Computed values

r2SCAN+rVV10 run on Ni5GeTe2 (I4/mmm, #139) finished: reflectivity (450 nm) = 51 %, reflectivity (550 nm) = 62 %, reflectivity (633 nm) = 64 %, reflectivity (650 nm) = 64 %
r²SCAN run on Y2FeCo3Si4 (P-4m2, #115) finished: reflectivity (450 nm) = 39 %, reflectivity (550 nm) = 39 %, reflectivity (633 nm) = 47 %, reflectivity (650 nm) = 49 %